Calculated properties

## triclinic Ca3Al3N5 (P-1)
DFT (r2SCAN) results
unit cell volume: 290.4 Å³
number of atoms in the cell: 22

## rhombohedral Ta3NbS8 (R-3m)
rVV10 results
unit cell volume (hexagonal axes, 36 atoms): 733.7 Å³
volume per atom: 20.38 Å³

## monoclinic HfGe2O6 (C2/c)
DFT (r2SCAN) results
volume of the conventional unit cell (Z = 4): 505.4 Å³
volume per atom: 14.04 Å³

## monoclinic Nb2Te (P21/m)
r²SCAN+D4 results
unit-cell volume: 509.8 Å³
number of atoms in the cell: 24